DFT results

[DFT (r2SCAN)] tetragonal Co4IrRh (space group P4/mmm, no. 123): orientationally averaged coefficient of linear thermal expansion αL at 300 K from fully quasiharmonic r²SCAN calculations = 8.1 10⁻⁶/K, proportion of the positive part of the thermal expansion coefficient α at 300 K cancelled by phonons with Grüneisen parameter γ < 0, from the r2SCAN functional = 2 %, thermal stress coefficient on Si (CTE from r2SCAN) = 1.83 MPa/K
[DFT (r2SCAN)] tetragonal FNa5Nd4O16Si4 (space group I-4, no. 82): orientationally averaged coefficient of linear thermal expansion αL at 300 K from fully quasiharmonic r²SCAN calculations = 12.5 10⁻⁶/K, proportion of the positive part of the thermal expansion coefficient α at 300 K cancelled by phonons with Grüneisen parameter γ < 0, from the r2SCAN functional = 1 %, mean linear CTE mismatch with 17 × 10⁻⁶/K at 300 K (r2SCAN) = 5.3 10⁻⁶/K